Computed values

Ta2SnSrO7 (space group I-4m2) by r²SCAN shifted to the HSE06 gap → theoretical absorption edge offset above Eg 2.02 eV, direct absorption onset at α = 10 μm⁻¹ 3.91 eV, absorption coefficient at 589 nm from direct transitions 0.00 per μm, ideal solar cell efficiency η (thickness L = 0.5 μm, direct absorption) 0.6 %
BaAg2ZnIn (space group Imm2) by r2SCAN → C_abs/V of a small sphere in water (400–700 nm) 27 μm²/μm³, C_abs/V of a small sphere in water (700–1350 nm) 4.3 μm²/μm³